r2SCAN predicts that Cu4ZnSi [Cmcm] has a hull distance of 99 meV/atom, a cohesive energy of 3.61 eV/atom, a total DOS at the Fermi energy of 0.32 per eV per atom, a band-structure Sommerfeld coefficient γ_band of 4.50 mJ/(mol K²) and a mass density of 7.55 g/cm3.
r2SCAN gives Ni3 Pt3 Zr2 [Pmmm, orthorhombic] a hull distance of 25 meV/atom, a cohesive energy of 6.08 eV/atom, a total DOS at the Fermi energy of 0.24 per eV per atom, a band-structure Sommerfeld coefficient γ_band of 4.56 mJ/(mol K²), a mass density of 13.35 g/cm3 and a SOC-corrected formation energy of -0.776 eV/atom.
r2SCAN gives HfTa5 [Cmmm] a hull distance of 80 meV/atom, a cohesive energy of 7.62 eV/atom, a total DOS at the Fermi energy of 1.47 per eV per atom, a band-structure Sommerfeld coefficient γ_band of 20.82 mJ/(mol K²), a mass density of 16.08 g/cm3 and a SOC-corrected formation energy of 0.071 eV/atom.
r2SCAN predicts that NaAgF5 [C2/c] has a hull distance of 19 meV/atom, a cohesive energy of 2.80 eV/atom, a total DOS at the Fermi energy of 0.05 per eV per atom, a band-structure Sommerfeld coefficient γ_band of 0.84 mJ/(mol K²) and a mass density of 3.48 g/cm3.
r2SCAN gives B2 Hf1 Ru5 Zr2 [P4/mbm, tetragonal] a hull distance of 0.0 meV/atom, a cohesive energy of 6.87 eV/atom, a total DOS at the Fermi energy of 0.54 per eV per atom, a band-structure Sommerfeld coefficient γ_band of 12.8 mJ/(mol K²), a mass density of 10.5 g/cm3 and a SOC-corrected formation energy of -0.714 eV/atom.
r²SCAN+rVV10 gives Am1 Au1 Ra1 Se3 [Cmcm, orthorhombic] a hull distance of 0.0 meV/atom, a cohesive energy of 4.27 eV/atom, a total DOS at the Fermi energy of 0.57 per eV per atom, a band-structure Sommerfeld coefficient γ_band of 8.10 mJ/(mol K²), a mass density of 8.95 g/cm3 and a SOC-corrected formation energy of -1.573 eV/atom.
r2SCAN predicts that EuNi5In [R-3m] has a hull distance of 8 meV/atom, a cohesive energy of 4.16 eV/atom, a total DOS at the Fermi energy of 1.04 per eV per atom, a band-structure Sommerfeld coefficient γ_band of 17.22 mJ/(mol K²) and a mass density of 9.18 g/cm3.
r2SCAN predicts that ZrSi2-type HfSi₂ has a hull distance of 10 meV/atom, a cohesive energy of 5.79 eV/atom, a total DOS at the Fermi energy of 0.21 per eV per atom, a band-structure Sommerfeld coefficient γ_band of 1.50 mJ/(mol K²), a mass density of 8.02 g/cm3 and a SOC-corrected formation energy of -0.561 eV/atom. Experiment gives it a density of 8030 kg/m³ (C49).
r2SCAN predicts that Nb3 Ta2 W2 [C2/m, monoclinic] has a hull distance of 24 meV/atom, a cohesive energy of 7.34 eV/atom, a total DOS at the Fermi energy of 1.00 per eV per atom, a band-structure Sommerfeld coefficient γ_band of 16.52 mJ/(mol K²), a mass density of 13.81 g/cm3 and a SOC-corrected formation energy of -0.031 eV/atom.
r2SCAN predicts that Ga1 Ti1 V6 [Amm2, orthorhombic] has a hull distance of 65 meV/atom, a cohesive energy of 4.54 eV/atom, a total DOS at the Fermi energy of 0.84 per eV per atom, a band-structure Sommerfeld coefficient γ_band of 15.92 mJ/(mol K²) and a mass density of 6.22 g/cm3.
r2SCAN predicts that Co3 Ir4 Rh2 [C2/m, monoclinic] has a hull distance of 42 meV/atom, a cohesive energy of 5.93 eV/atom, a total DOS at the Fermi energy of 0.97 per eV per atom, a band-structure Sommerfeld coefficient γ_band of 20.61 mJ/(mol K²), a mass density of 16.16 g/cm3 and a SOC-corrected formation energy of 0.016 eV/atom.
r2SCAN predicts that Ir1 Mo1 [P4/mmm, tetragonal] has a hull distance of 22 meV/atom, a cohesive energy of 6.69 eV/atom, a total DOS at the Fermi energy of 0.45 per eV per atom, a band-structure Sommerfeld coefficient γ_band of 2.12 mJ/(mol K²), a mass density of 16.22 g/cm3 and a SOC-corrected formation energy of -0.317 eV/atom.
r2SCAN gives Au2 Ni1 Zn5 [I4/mmm, tetragonal] a hull distance of 57 meV/atom, a cohesive energy of 2.52 eV/atom, a total DOS at the Fermi energy of 0.24 per eV per atom, a band-structure Sommerfeld coefficient γ_band of 4.56 mJ/(mol K²), a mass density of 11.44 g/cm3 and a SOC-corrected formation energy of -0.167 eV/atom.
r²SCAN+rVV10 gives La4 P1 Sb2 Te1 [P2/m, monoclinic] a hull distance of 44 meV/atom, a cohesive energy of 5.25 eV/atom, a total DOS at the Fermi energy of 0.28 per eV per atom, a band-structure Sommerfeld coefficient γ_band of 5.36 mJ/(mol K²), a mass density of 6.09 g/cm3 and a SOC-corrected formation energy of -1.684 eV/atom.
r2SCAN gives Na5 Sr3 [P4/mmm, tetragonal] a hull distance of 15 meV/atom, a cohesive energy of 1.34 eV/atom, a total DOS at the Fermi energy of 0.78 per eV per atom, a band-structure Sommerfeld coefficient γ_band of 14.64 mJ/(mol K²) and a mass density of 1.75 g/cm3.
r2SCAN gives Mg1 Ni1 Rh1 Ti1 [F-43m, cubic] a hull distance of 76 meV/atom, a cohesive energy of 4.64 eV/atom, a total DOS at the Fermi energy of 0.72 per eV per atom, a band-structure Sommerfeld coefficient γ_band of 6.76 mJ/(mol K²) and a mass density of 6.93 g/cm3.
r2SCAN predicts that Al3 Pt1 Ru2 [Cmmm, orthorhombic] has a hull distance of 0.0 meV/atom, a cohesive energy of 5.79 eV/atom, a total DOS at the Fermi energy of 0.20 per eV per atom, a band-structure Sommerfeld coefficient γ_band of 2.82 mJ/(mol K²), a mass density of 9.82 g/cm3 and a SOC-corrected formation energy of -0.936 eV/atom.
r2SCAN gives Bi1 Zr2 [C2/m, monoclinic] a hull distance of 49 meV/atom, a cohesive energy of 4.92 eV/atom, a total DOS at the Fermi energy of 0.46 per eV per atom, a band-structure Sommerfeld coefficient γ_band of 3.21 mJ/(mol K²), a mass density of 8.88 g/cm3 and a SOC-corrected formation energy of -0.339 eV/atom.
r2SCAN gives SrMnNiGe2 [I-4m2] a hull distance of 39 meV/atom, a cohesive energy of 3.97 eV/atom, a total DOS at the Fermi energy of 0.44 per eV per atom, a band-structure Sommerfeld coefficient γ_band of 5.15 mJ/(mol K²) and a mass density of 6.13 g/cm3.
r2SCAN gives Fe1 Nb3 Se6 [P6₃22, hexagonal] a hull distance of 5 meV/atom, a cohesive energy of 4.84 eV/atom, a total DOS at the Fermi energy of 0.49 per eV per atom, a band-structure Sommerfeld coefficient γ_band of 11.4 mJ/(mol K²) and a mass density of 6.59 g/cm3.
r2SCAN gives Cr1 Mn2 V1 [P4/mmm, tetragonal] a hull distance of 0.0 meV/atom, a cohesive energy of 3.79 eV/atom, a total DOS at the Fermi energy of 0.31 per eV per atom, a band-structure Sommerfeld coefficient γ_band of 2.88 mJ/(mol K²) and a mass density of 6.39 g/cm3.
r2SCAN gives In1 Pd1 [Pm-3m, cubic] a hull distance of 6 meV/atom, a cohesive energy of 3.82 eV/atom, a total DOS at the Fermi energy of 0.31 per eV per atom, a band-structure Sommerfeld coefficient γ_band of 1.46 mJ/(mol K²) and a mass density of 10.53 g/cm3.
r2SCAN predicts that Co2 Hf2 Sn1 [Cmmm, orthorhombic] has a hull distance of 65 meV/atom, a cohesive energy of 5.43 eV/atom, a total DOS at the Fermi energy of 0.58 per eV per atom, a band-structure Sommerfeld coefficient γ_band of 6.80 mJ/(mol K²), a mass density of 11.36 g/cm3 and a SOC-corrected formation energy of -0.347 eV/atom.
r2SCAN predicts that Ba2Ca3Au4 [P21/c] has a hull distance of 0.0 meV/atom, a cohesive energy of 3.45 eV/atom, a total DOS at the Fermi energy of 0.54 per eV per atom, a band-structure Sommerfeld coefficient γ_band of 11.52 mJ/(mol K²), a mass density of 7.39 g/cm3 and a SOC-corrected formation energy of -0.790 eV/atom.
r2SCAN gives Sc3ZrAg2 [P4/mmm] a hull distance of 22 meV/atom, a cohesive energy of 4.09 eV/atom, a total DOS at the Fermi energy of 0.87 per eV per atom, a band-structure Sommerfeld coefficient γ_band of 12.30 mJ/(mol K²) and a mass density of 5.77 g/cm3.
r2SCAN gives Cu2 La1 Ni1 Zn1 [Imm2, orthorhombic] a hull distance of 67 meV/atom, a cohesive energy of 3.77 eV/atom, a total DOS at the Fermi energy of 0.50 per eV per atom, a band-structure Sommerfeld coefficient γ_band of 5.85 mJ/(mol K²) and a mass density of 7.66 g/cm3.
r2SCAN gives Au2GeBi2 [P-1] a hull distance of 101 meV/atom, a cohesive energy of 2.97 eV/atom, a total DOS at the Fermi energy of 0.39 per eV per atom, a band-structure Sommerfeld coefficient γ_band of 4.60 mJ/(mol K²), a mass density of 11.98 g/cm3 and a SOC-corrected formation energy of 0.102 eV/atom.
r2SCAN predicts that Al1 Pd1 Y2 [P4/mmm, tetragonal] has a hull distance of 45 meV/atom, a cohesive energy of 4.64 eV/atom, a total DOS at the Fermi energy of 0.49 per eV per atom, a band-structure Sommerfeld coefficient γ_band of 4.60 mJ/(mol K²) and a mass density of 5.74 g/cm3.
r2SCAN predicts that Cu2 In1 Y1 [Pmma, orthorhombic] has a hull distance of 36 meV/atom, a cohesive energy of 3.94 eV/atom, a total DOS at the Fermi energy of 0.56 per eV per atom, a band-structure Sommerfeld coefficient γ_band of 5.24 mJ/(mol K²) and a mass density of 7.38 g/cm3.
r2SCAN predicts that V7Ru6B8 [P6/m] has a hull distance of 0.0 meV/atom, a cohesive energy of 6.38 eV/atom, a total DOS at the Fermi energy of 0.40 per eV per atom, a band-structure Sommerfeld coefficient γ_band of 19.9 mJ/(mol K²) and a mass density of 8.15 g/cm3.
r2SCAN predicts that Au2 Ca1 In4 Sr1 [Amm2, orthorhombic] has a hull distance of 7 meV/atom, a cohesive energy of 3.17 eV/atom, a total DOS at the Fermi energy of 0.29 per eV per atom, a band-structure Sommerfeld coefficient γ_band of 5.52 mJ/(mol K²), a mass density of 8.29 g/cm3 and a SOC-corrected formation energy of -0.647 eV/atom.
r²SCAN+rVV10 predicts that Br2 Po2 Th1 [C2/m, monoclinic] has a hull distance of 24 meV/atom, a cohesive energy of 4.15 eV/atom, a total DOS at the Fermi energy of 0.21 per eV per atom, a band-structure Sommerfeld coefficient γ_band of 2.40 mJ/(mol K²), a mass density of 7.53 g/cm3 and a SOC-corrected formation energy of -1.273 eV/atom.